DFT results

Within DFT (r2SCAN), Bi2InMgO6 (R3, rhombohedral) is found to have a hull distance of 85 meV per atom, a cohesive energy of 4.20 eV/atom, a calculated density of 8.04 g/cm3 and a ΔE_f with SOC of -1.534 eV/atom.
Ga2InP5Y2 (I4mm, tetragonal) was studied in MACE-MPA-0 (machine-learned potential) (remark: without LO-TO splitting), where its maximum zone-center phonon frequency (no LO-TO splitting) equals 347 cm-1.